## GaInNAs (Pmm2)
MACE-MPA-0 (machine-learned potential) results
remark: doubtful: it relaxed to a cell whose proportions differ from the given one's by over 8%
frequency of the lowest Γ-point optical mode (negative values denote imaginary frequencies): 75.57 cm-1

## KLiTe (P4/nmm)
DFT-PBEsol results
frequency of the lowest Γ-point optical mode (negative values denote imaginary frequencies): 68.46 cm-1
average lattice thermal conductivity at 300 K: 2.203 W m-1 K-1
κph(300 K) perpendicular to the c axis: 2.640 W m-1 K-1
lattice thermal conductivity κL along c at 300 K: 1.330 W m-1 K-1
orientation-averaged phonon thermal conductivity at 300 K for isotopically pure material: 2.289 W m-1 K-1

## K2CsP (Fm-3m)
WC results
frequency of the lowest Γ-point optical mode (negative values denote imaginary frequencies): 66.20 cm-1

## β-brass (ZnCu) (Pm-3m), (111) in-plane biaxial strain of +2%, no out-of-plane cell relaxation
DFT-PBEsol results
frequency of the lowest Γ-point optical mode (negative values denote imaginary frequencies): 185.4 cm-1